Calculated properties

PBE+D3 predicts that B1 AgF has a volume of the conventional unit cell of 126.1 Å³ and a number of atoms in the cell of 8.

DFT-r2SCAN predicts that ZrTiInN [P-3m1] has a volume of the conventional unit cell of 127.6 Å³ and a number of atoms in the cell of 8.

SevenNet-l3i5 (machine-learned potential) predicts that InAl2GaAs3Sb [P1] has a volume of the conventional unit cell of 429.9 Å³ and a number of formula units Z of 2.

r2SCAN+rVV10 gives Ba2SBr2 [R-3m] a volume of the conventional unit cell (hexagonal axes, 15 atoms) of 563.2 Å³.

DFT-r2SCAN predicts that Mo2O4(P2O7) [Pnma] has a volume of the conventional unit cell (60 atoms) of 850.8 Å³ and a volume per atom of 14.18 Å³.

PBE+U predicts that Cs2Cr2P2O7 [Imm2] has a volume of the conventional unit cell (Z = 2) of 534.6 Å³.

DFT-r2SCAN gives Pd9Bi2Sb [P4/mmm] a volume of the conventional unit cell of 203.4 Å³, a number of formula units Z of 1 and a volume per atom of 16.95 Å³.

DFT-PBE gives KCuH2Te2 [Pm] a volume of the conventional unit cell of 167.1 Å³ and a number of formula units Z of 1.

DFT (LDA) gives Sr2AlNbO6 [P4/mmm] a volume of the conventional unit cell (Z = 1) of 116.6 Å³.

DFT-r2SCAN predicts that Ga3Al2AsP3Sb [C2] has a volume of the conventional unit cell of 896.2 Å³, a number of formula units Z of 4 and a volume per atom of 22.40 Å³.

DFT-PBEsol gives Rb2Ag2SeTe [P-6m2] a volume of the conventional unit cell (6 atoms) of 186.6 Å³.

PET-OMAD-S (machine-learned potential) gives CdZn2SSe2 [I-4m2] a volume of the conventional unit cell of 276.2 Å³ and a number of formula units Z of 2.

DFT-r2SCAN gives CaBi6V4O20 [P-1] a volume of the conventional unit cell of 454.5 Å³ and a number of formula units Z of 1.

DFT-PBE predicts that Magnéli phase V4O7 has a volume of the conventional unit cell of 224.4 Å³ and a number of atoms in the cell of 22.

DFT-r2SCAN predicts that Sr3ScSn6 [R-3c] has a volume of the conventional unit cell (hexagonal axes) of 1814 Å³, a number of formula units Z of 6 and a volume per atom of 30.24 Å³.

SCAN+rVV10 gives In2Ga3As4Bi [I-4m2] a volume of the conventional unit cell (20 atoms) of 525.2 Å³ and a volume per atom of 26.26 Å³.

DFT-r2SCAN predicts that LaRuRhP2 [I-4m2] has a volume of the conventional unit cell of 179.0 Å³, a number of atoms in the cell of 10 and a volume per atom of 17.90 Å³.

r2SCAN+rVV10 predicts that Hf2CoCu3Al2 [P3m1] has a volume of the conventional unit cell of 116.9 Å³, a number of atoms in the cell of 8 and a volume per atom of 14.61 Å³.

HSE06+D3 predicts that α-Ge has a volume of the conventional unit cell of 177.4 Å³ and a number of atoms in the cell of 8.

PBEsol+U predicts that LaCrCl3F3 [Fmm2] has a volume of the conventional unit cell of 781.5 Å³ and a number of formula units Z of 4.

r2SCAN+rVV10 gives Cs3PmAc2Te6 [C2/m] a volume of the conventional unit cell (Z = 2) of 1054 Å³.

DFT-r2SCAN predicts that Y5RhAu9 [Cm] has a volume of the conventional unit cell of 618.0 Å³ and a number of atoms in the cell of 30.

DFT-PBE gives MnP-type NiGe a volume of the conventional unit cell of 110.6 Å³, a number of atoms in the cell of 8 and a volume per atom of 13.83 Å³.

HSE12 gives Ti3GaB [Pm-3m] a volume of the conventional unit cell of 74.58 Å³ and a number of formula units Z of 1.

DFT-r2SCAN predicts that Cu2Sb-type MnFeAs has a volume of the conventional unit cell (Z = 2) of 87.90 Å³ and a volume per atom of 14.65 Å³.

optB88-vdW predicts that WSi2C3 [P3m1] has a volume of the conventional unit cell of 68.24 Å³, a number of atoms in the cell of 6 and a volume per atom of 11.37 Å³.

rev-vdW-DF2 gives LiH3NCl [P2_1] a volume of the conventional unit cell of 139.9 Å³ and a number of formula units Z of 2.

vdW-DF3-opt2 predicts that Al4TeSeS2 [R3m] has a volume of the conventional unit cell (hexagonal axes) of 594.6 Å³ and a number of formula units Z of 3.

rVV10 predicts that HfPt2S3Se3 [Cm] has a volume of the conventional unit cell (18 atoms) of 398.2 Å³.

DFT-r2SCAN gives Ti4SiN2 [Cmcm] a volume of the conventional unit cell (28 atoms) of 338.2 Å³ and a volume per atom of 12.08 Å³.

DFT-r2SCAN gives MgCd7Zn8Se8S8 [P1] a volume of the conventional unit cell of 760.3 Å³ and a number of atoms in the cell of 32.

DFT-r2SCAN gives Ir2WO6 [P4_2/mnm] a volume of the conventional unit cell (Z = 2) of 197.3 Å³ and a volume per atom of 10.96 Å³.